Simulation summary

Crystal; Symmetry; Theory; Remark; Result
Y4Ir2AgAuC2; I4/mmm; DFT (PBEsol); -; "cell volume (Z = 2) 375.8 Å³; volume per atom 18.79 Å³"
MnFeCoPd; P4mm; DFT (PBEsol); -; unit cell volume (4 atoms) 48.43 Å³
VMo3Cu4Al4; I4mm; PET-MAD-S 1.6 (machine-learned potential); -; "unit cell volume 332.1 Å³; number of formula units Z 2; volume per atom 13.84 Å³"
Cr5B2P; I4/mcm; DFT (PBE); -; "unit cell volume 316.5 Å³; number of atoms in the cell 32"
PdCrO4; I4_1md; DFT (r2SCAN); -; "volume of the unit cell 239.9 Å³; number of atoms in the cell 24"
Ti2SnO6; C2/c; DFT (r2SCAN); -; "unit cell volume 400.3 Å³; number of formula units Z 4"
Sr2ZrTiO6; Pmna; vdW-DF2; -; "volume of the conventional unit cell 278.4 Å³; number of atoms in the cell 20"
Cs2W3O9(TeO3); P6_3; r2SCAN+rVV10; -; volume of the conventional unit cell (Z = 2) 570.2 Å³
Ru5Al3; P-6m2; r2SCAN-L; -; unit-cell volume (Z = 1) 113.4 Å³
MgGeNBi; P3m1; DFT (r2SCAN); -; "unit cell volume 87.36 Å³; number of atoms in the cell 4; volume per atom 21.84 Å³"
SrRhSn2; Cmcm; DFT (r2SCAN); -; unit-cell volume (Z = 4) 391.7 Å³
La3Ti4N8; I4/mmm; DFT (r2SCAN); -; volume of the conventional unit cell (30 atoms) 405.3 Å³
PtCu3; Pmmm; EAM (force field); doubtful: it relaxed to a cell whose proportions differ from the given one's by over 8%; "volume of the unit cell 47.59 Å³; number of atoms in the cell 4"
CoNi4; I4/m; DFT (r2SCAN); -; cell volume V (10 atoms) 105.5 Å³
B1 indium nitride; -; PBE+rVV10L; -; unit cell volume (8 atoms) 103.3 Å³
LaCuAlGa2; Fmm2; hybrid DFT (HSE06); -; "unit cell volume 388.1 Å³; number of atoms in the cell 20"
zinc-blende ZrC; F-43m; DFT (PBE); -; "unit cell volume 131.9 Å³; number of atoms in the cell 8"
germanium diselenide; C222_1; r2SCAN-L; -; "unit cell volume 739.1 Å³; number of formula units Z 8"
titanium dioxide; P6_222; DFT (PBEsol); -; "conventional cell volume 177.6 Å³; number of formula units Z 3"
RbCoPBr; Cc; DFT (PBEsol); -; "cell volume V 441.7 Å³; number of atoms in the cell 16"
tin dioxide; P1; PET-OMat-S (machine-learned potential); -; "unit cell volume 331.4 Å³; number of formula units Z 4; volume per atom 27.62 Å³"
IrAsTe; P2_13; DFT (PBEsol); -; cell volume V (12 atoms) 234.7 Å³
AgH4C2N3S2; P2_1/c; DFT (LDA); -; "cell volume 569.1 Å³; number of formula units Z 4"
Hf2CuAgGe4; P-4m2; DFT (r2SCAN); -; "volume of the unit cell 134.9 Å³; number of formula units Z 1"